r2SCAN+rVV10 predicts that ClI₃Th in C2/m, monoclinic has an electron affinity of the monolayer of 3.87 eV, a single-layer thickness (outermost atoms, center to center) of 5.75 Å, an interlayer spacing in the crystal of 7.59 Å and a d_min (interlayer, atom to atom) of 3.91 Å.